According to r2SCAN, the random-alloy phase of CaNiCoGe2 [I4/mmm, tetragonal] has a mean nearest neighbour distances (Ni–Ge) of 2.35 Å and a mean nearest neighbour distances (Co–Ge) of 2.33 Å.

According to HSE06 with spin–orbit coupling, positive charge carriers (holes) in YScIn2O6 [R3, rhombohedral] has a Seebeck coefficient at 600 K (doping 1e+18 per cm³) of 866 μV/K, a Seebeck coefficient at 600 K (doping 1e+19 per cm³) of 668 μV/K, a Seebeck coefficient at 600 K (doping 1e+20 per cm³) of 469 μV/K and a Seebeck coefficient at 600 K (doping 1e+21 per cm³) of 271 μV/K.

According to r2SCAN, Ba3(BH4)3(BO3) [Cmc21, orthorhombic] has an electron density of states mass of 0.80 m_e, an effective density of conduction states at 300 K of 1.8e+19 per cm³, a distance to the next conduction band of 0.29 eV, a hole mass of 3.8 m_e, a hole density of states mass of 3.4 m_e and an effective density of valence states at 300 K of 1.6e+20 per cm³.

At the r2SCAN level, Pb2EuSbO6 [R-3, rhombohedral] shows an electron density of states mass of 7.5 m_e, an effective density of conduction states at 300 K of 5.2e+20 per cm³, a distance to the next conduction band of its spin of 2.70 eV, a distance to the conduction bottom of the other spin of 2.88 eV, a hole mass of 2.4 m_e and a hole density of states mass of 7.9 m_e.

At the HSE06 with spin–orbit coupling level, mobile electrons in KAgF4 [I4/mcm, tetragonal] (remark: The electrons are so heavy that they may hop rather than move in bands, which the calculation assumes) shows a Seebeck coefficient at 300 K (doping 1e+18 per cm³) of -748 μV/K, a Seebeck coefficient at 300 K (doping 1e+19 per cm³) of -550 μV/K, a Seebeck coefficient at 300 K (doping 1e+20 per cm³) of -352 μV/K and a Seebeck coefficient at 300 K (doping 1e+21 per cm³) of -162 μV/K.

According to r2SCAN, SrGe(PO4)2 [C2/c] has a rms displacement along one axis at 0 K (Sr) of 0.043 Å, a rms displacement along one axis at 0 K (Ge) of 0.034 Å, a rms displacement along one axis at 0 K (P) of 0.038 Å and a rms displacement along one axis at 0 K (O) of 0.056 Å.

According to r2SCAN+U, ZnMn2CrO6 [P1, triclinic] has an elastic constant (C44) of 54.4 GPa, an elastic constant (C55) of 64.6 GPa, an elastic constant (C66) of 95.5 GPa, an elastic constant (C14) of -6.4 GPa, an elastic constant (C15) of 9.2 GPa and an elastic constant (C16) of 11.9 GPa.

At the r2SCAN on a learned potential's paths level, B vacancy (V_B) diffusion in BaCo2B2 [I4/mmm, tetragonal] (path: the easiest that leads in all three directions) shows a migration barrier in all three directions of 5.74 eV.